Calculated properties

crystal; space group; theory; result
PtSn2Ta2S10; P-3m1, No. 164; rev-vdW-DF2; cell volume V (15 atoms) 310.6 Å³
sodium hydrogen selenide (NaHSe); P4/nmm, No. 129; rev-vdW-DF2; cell volume V (6 atoms) 128.9 Å³
CsZnBi2; I4/mmm; r²SCAN; cell volume V (Z = 4) 602.6 Å³
Hg2SnGeP4; I-4; r²SCAN; "cell volume V 382.3 Å³; number of formula units Z 2"
NbMoB2; Amm2, No. 38; vdW-DF-cx; cell volume V (Z = 2) 86.06 Å³
Sn7C; P-43m; LDA; cell volume V (Z = 1) 222.2 Å³
K2InBr4Cl; I4mm; PBEsol; "cell volume V 556.3 Å³; number of formula units Z 2"
Zr2NS; R-3m, No. 166; PBEsol; cell volume V (hexagonal axes, Z = 3) 175.9 Å³
diphosphorus triselenide (P2Se3); P-3m1, No. 164; MACE-MPA-0+D3(BJ) (machine-learned potential); "cell volume V 105.0 Å³; number of formula units Z 1"
TaAu2; I4/mmm, No. 139; r²SCAN; cell volume V (6 atoms) 104.5 Å³
yttrium disilicide (YSi2); P6/mmm, No. 191; PBEsol; cell volume V (3 atoms) 55.81 Å³
CuZn3InS5; C222_1, No. 20; r²SCAN; "cell volume V 808.4 Å³; number of formula units Z 4"